Simulation summary

compound & space group & case & method & remark & result \\
\hline
CrW2O6 & P3 & - & r2SCAN+U shifted to the HSE06 gap & - & real part of the refractive index at 589 nm with the electric field perpendicular to c 2.73; refractive index for 589 nm light polarised parallel to the c-axis 2.38 \\
ScTc2O8Cl & P-3m1 & - & HSE06 & - & calculated VBM–CBM gap 2.85 eV \\
Sb3AsTe3 & R-3m & - & r2SCAN+rVV10 & - & elongation of the equilibrium crystal habit 1; ECS flatness 2.36; area fraction of the dominant facet family in the Wulff shape 47 %; area-weighted mean surface energy from the Wulff construction 0.29 J m⁻²; formation energy of a 5 nm nanoparticle 0.011 eV atom⁻¹; sphericity of the equilibrium crystal shape 0.812 \\
MnFeNiGa & F-43m & (110) surface, 4.0 Å film & PBEsol+DMFT & - & largest long-lived d-shell local moment in the paramagnetic state 3.834 Bohr magnetons; largest unscreened (instantaneous) d-shell local moment 3.932 Bohr magnetons \\
Sr2Ca & I4/mmm & - & PBEsol & - & heat of formation 0.01 eV atom⁻¹ \\
CH3NH3AsO2·H2O & P21 & p-type conduction & HSE06 + spin-orbit coupling & - & largest ratio of power factor to scattering time at 300 K 5.4 ×10¹⁰ W/(m K² s); largest ratio of power factor to scattering time at 600 K 9.5 ×10¹⁰ W/(m K² s); largest ratio of power factor to scattering time at 900 K 12 ×10¹⁰ W/(m K² s) \\
Zr2PdGa & P4/mmm & - & r²SCAN & - & bandwidth of hyperbolic dispersion 0.00 eV; interband ε_2 averaged over 800–2500 nm 46 \\
In(SeO3)(OH) & P-1 & (011) surface plane, top layer SeO (out of SeO2), then O, O (out of SeO2) and InO, from the bulk band edges & HSE06 & - & surface ionization energy 7.85 eV \\
CaZn2In(101) slab & Pmma & top layer a half-occupied layer of Zn, then Ca & r²SCAN & - & out-of-plane displacement of outer zinc atoms (positive away from the slab centre) -0.21 Å \\
LiI & P-3m1 & +1% uniaxial strain along [1-100] & LDA & - & lowest ω_opt(Γ) (< 0 if imaginary) 46.30 1/cm \\
Mn5Ga3 & Cmmm & - & r2SCAN+DMFT at 600 K with a fixed double counting, paramagnetic & - & calculated paramagnetic-phase band gap from dynamical mean-field theory 0.0 eV; largest DMFT instantaneous local moment m_inst along the spin quantisation axis 3.28 Bohr magnetons; largest long-lived local moment along one axis in paramagnetic DMFT 3.00 Bohr magnetons \\
Co4FeNi3 & Im-3m & - & HSE06 & - & average volume per atom 11.6 Å³ per atom \\
B-Ta2O5 & C2/c & Sc on Ta's site & r2SCAN with HSE06 band edges & further charges may be stable & emission FWHM at 300 K for electron capture in charge state -1 0.74 eV \\
Cs2Au2UTe4 & C2/m & - & r2SCAN+rVV10 & - & Au–Te nearest-neighbor distance 2.68 Å; U–Te nearest-neighbor distance 3.12 Å; Cs–Te nearest-neighbor distance 3.86 Å \\
Ba(PF6)F & P-1 & - & r²SCAN & - & average partial charge on barium by Bader partitioning 1.77 e; average partial charge on phosphorus by Bader partitioning 4.00 e; average partial charge on fluorine by Bader partitioning -0.82 e \\
Be2GeSiP4 & I-4 & As on Si's site & r2SCAN with HSE06 band edges & - & number of unpaired electrons in the +1 charge state 0.00; number of unpaired electrons in the 0 charge state 1 \\
Nb3PdAu & I4mm & - & r²SCAN & - & small-sphere absorption in water over the 400–700 nm range 10 μm²/μm³; small-sphere absorption in water over the 700–1350 nm range 4.0 μm²/μm³ \\
MnAl31O47F & P1 & - & r²SCAN & the magnetic order is undecided & maximum local magnetic moment 4.04 Bohr magnetons; magnetic polarization J 0.09 T; ferromagnetic stabilization energy relative to the lowest competing magnetic order 0.0 meV per magnetic atom \\
C12H12N2O2 & P21/c & - & r2SCAN+rVV10 shifted to the HSE06 gap & - & index of refraction for b-polarized light (589 nm) 1.66; refractive index along the a axis at 589 nm 1.82; refractive index for 589 nm light polarised parallel to the c-axis 1.93 \\
SrAl3Si & P4/nmm & - & r²SCAN & - & shear modulus 28 GPa; modulus of elasticity in tension 72 GPa \\
Ti2GaSi & Pmc21 & - & r²SCAN & - & ρ_calc 5.17 g/cm3; energy above the convex hull of competing phases 48 meV atom⁻¹; cohesive energy of the solid 4.86 eV atom⁻¹; D(E_F) 0.59 per eV per atom \\
Cu2CoSe3 & Cc & - & r2SCAN+rVV10 & - & average volume per atom 19.9 Å³ per atom \\
CaGdCuSeS2 & Cmcm & - & r²SCAN & - & n-type DOS effective mass 1.4 mₑ; electron effective density of states (Nc) at 300 K 4.3e+19 per cm³; splitting between the lowest CB and the next like-spin CB 0.44 eV; effective mass of holes 1.2 mₑ; m_h* (DOS) 2.4 mₑ; 300 K effective density of valence-band states N_V 9.2e+19 per cm³ \\
Ti2AlC(0001) (P63/mmc) deposited on LaOCl(001) (P4/nmm) & - & - & r2SCAN+rVV10 with HSE06 band edges & this method failed a lab check: a barrier's change between two metals on one substrate & Schottky barrier to the conduction band 1.01 eV; Schottky barrier to the valence band 4.59 eV \\
Sc5Al3(110) slab & P4/mmm & 11.0 Å thin film & r²SCAN & - & mean NN distance 2.922 Å; slab thickness between the outermost nuclei 9.022 Å; closest atom–atom distance 2.885 Å \\
Sr2Co2O5 & C2 & - & r2SCAN+U & - & convex hull distance ΔE_hull 58 meV atom⁻¹; ρ_calc 4.95 g/cm3 \\
chalcopyrite AgAlS2 & - & S_i, defect formation energy minimized over growth conditions & r2SCAN with HSE06 band edges & - & defect formation energy of the +2 charge state for E_F at the valence band edge 0.86 eV; defect formation energy of the +1 charge state for E_F at the valence band edge 1.06 eV; defect formation energy of the 0 charge state for E_F at the valence band edge 1.72 eV; defect formation energy of the -1 charge state for E_F at the valence band edge 4.29 eV; defect formation energy of the -2 charge state for E_F at the valence band edge 6.62 eV \\
Ba2ScPd4Sn3 & P-4m2 & - & r²SCAN & - & average volume per atom 24.4 Å³ per atom \\
VBO4 & P21 & - & r²SCAN & - & average volume per atom 13.9 Å³ per atom \\
CaLaNi2Sb2 & P63/mmc & - & r²SCAN & - & number of 5d electrons per lanthanum atom in filled states 2.1; barycentre of the filled part of the La 5d band referenced to the Fermi energy -2.32 eV; number of 4f electrons per lanthanum atom in filled states 0.2; barycentre of the filled part of the La 4f band referenced to the Fermi energy -1.35 eV; number of 3d electrons per nickel atom in filled states 9.0; barycentre of the filled part of the Ni 3d band referenced to the Fermi energy -1.29 eV \\
CdIn4As4S & R3m & Sn_In, Wyckoff position 3a at (0, 0, 0.6), chemical potentials most favourable to the defect & r2SCAN+rVV10 with HSE06 band edges & Its formation energy is below zero at every Fermi level, so either the crystal takes up this defect in bulk, or a competing phase that would limit it isn't listed & defect formation energy of the +1 charge state for E_F at the valence band edge -0.67 eV; defect formation energy of the 0 charge state for E_F at the valence band edge -0.20 eV \\
Sr2PtAu3In4 & P-4m2 & - & r²SCAN & - & Sr 4d contribution to N(E_F) in states per eV per Sr atom 0.50; Pt 5d contribution to N(E_F) in states per eV per Pt atom 0.27; Au 5d contribution to N(E_F) in states per eV per Au atom 0.086; In 5s contribution to N(E_F) in states per eV per In atom 0.062; In 5p contribution to N(E_F) in states per eV per In atom 0.58 \\